Computed values

[HSE06 + spin-orbit coupling] GaP0.3125Sb0.6875/InP0.875Sb0.125 heterojunction on a (001) InP substrate: valence-band edge of GaP0.3125Sb0.6875 above that of InP0.875Sb0.125 = 0.523 eV, calculated bandgap of InP0.875Sb0.125 = 0.925 eV
[DFT-r2SCAN] orthorhombic Zr3Cu4Ga4 in Immm, No. 71: Drude plasma frequency = 3.26 eV, Fermi-surface rms average of vF = 4.59 ×10⁵ m/s, resistivity–mean free path product (ρλ) = 22.4 ×10⁻¹⁶ Ω m², minimum plasma frequency = 2.99 eV, plasma frequency along the direction where it is highest = 3.64 eV, ρ0λ along the best axis = 19.5 ×10⁻¹⁶ Ω m²
[DFT-r2SCAN] rhombohedral Gd3Fe2Ni7 in R-3m, No. 166: atomic volume = 14.7 Å³/atom
[r2SCAN+rVV10] monoclinic C30H30O6S2 in C2, No. 5: shortest C–H bond length = 1.08 angstrom, shortest C–O bond length = 1.37 angstrom, smallest carbon–carbon separation d_min = 1.39 angstrom, shortest O–S bond length = 1.50 angstrom
[SevenNet-l3i5 (machine-learned potential)] triclinic Rb2ScInI4Br2 in P-1, No. 2: ΔHf = -1.43 eV/atom
[r2SCAN+rVV10 with HSE06 band edges] CuSe2 (010) on a ZnO (11-20) substrate (remark: this method failed a lab check: a barrier's change between two metals on one substrate): n-type SBH = 1.10 eV, p-type SBH = 1.42 eV
[PET-MAD-S 1.6 (machine-learned potential)] tetragonal ZrIr2 in I41/amd, No. 141, tantalum substitutional on zirconium, 1 in every 8 substituted: energy of substitution = 0.44 eV
[r2SCAN + spin-orbit coupling] tetragonal SrCu4Sn2 in I4/mcm, No. 140 (remark: The undoped crystal's own electrons and holes change the coefficient by 10 μV/K or more up to 10²¹ per cm³ at 300 K, up to 10²¹ at 600 K and up to 10²¹ at 900 K, and the second set's often at heavier doping and lower temperature too. Those values, of which some even have their sign reversed, hang on the overlap, and on giving electrons and holes the same relaxation time. r2SCAN can close a real gap): intrinsic carrier concentration at 300 K = 2.5e+21 cm⁻³, intrinsic carrier concentration at 600 K = 2.5e+21 cm⁻³, intrinsic carrier concentration at 900 K = 2.6e+21 cm⁻³